First-principles data

According to AM05, Pd8Zr [#139] has an electronic density of states near the Fermi level (within about 0.4 eV) of 0.923 states/eV per atom.
According to hybrid DFT (HSE06), MgRuIrO6 [P-31c] has a computed band gap in one spin channel of 1.12 eV.
At the DFT (r2SCAN) level, 151Eu Mössbauer spectroscopy of Eu2LiSi3 [#12] shows an average Mössbauer isomer shift (IS) referenced to EuF3 of -8.6 mm/s.
At the DFT (r2SCAN) level, Pt5Ni2Ge [#55] shows a Bader partial charge averaged over Ni sites of 0.53 e, a Bader partial charge averaged over Pt sites of -0.37 e and a Bader partial charge averaged over Ge sites of 0.82 e.
At the DFT (r2SCAN) level, Be2CeBa2P4 [#12] shows a hull distance of 44 meV per atom, an E_coh of 4.34 eV atom⁻¹ and a ρ_calc of 4.45 g/cc.
At the DFT (r2SCAN) level, SrHfNb2O8 [C2/m] shows a largest normal-mode wavenumber at the simulation cell's Brillouin-zone center of 917.7 1/cm.
At the DFT (r2SCAN) level, Rh3Mn2Ti [#65] shows a D(EF) of 0.23 per eV per atom.
According to DFT (r2SCAN), Ni2ZrMgSb2 [#122] (temp. 600 K) has a κph of 4.1 W/(m·K), an isotope-pure lattice thermal conductivity (LTC) of 4.1 W/(m·K), a phonon thermal conductivity for a grain size of 100 nm of 3.0 W/(m·K), a thermal diffusivity due to phonons of 1.9 mm²/s, an isochoric volumetric heat capacity of 2.18 MJ/(m³ K) and a mode-heat-capacity-weighted average anharmonic linewidth as a percentage of frequency of 1.6.